{"formula": "LT-PtTiGe", "case": "biaxially strained by +2.4% in the (110) plane", "xc": "GGA-PBEsol", "hole eff. mass (directional harmonic avg.) [m₀]": 0.611, "strain energy per atom [meV per atom]": 15.53, "half-trace of the in-plane stress tensor (compression negative) [GPa]": 6.038}
{"formula": "Ga₄InP₂As₃", "sg": "#160", "xc": "TASK", "conduction-band effective mass [m₀]": 0.11}
{"formula": "quartz (SiO₂)", "sg": "#154", "case": "C_O-P_Si", "xc": "PBE0", "remark": "C_O–P_Si(-1) is lower with its parts further apart", "E_b (isolated defects minus complex) for (C_O–P_Si)′ from C_O′′ + P_Si• [eV]": 3.10}
{"formula": "Nb₂Ta₃Ti₂", "sg": "#12", "xc": "r²SCAN", "energy width ΔE of the hyperbolic window [eV]": 0.00, "mean interband ε″ (800–2500 nm)": 47}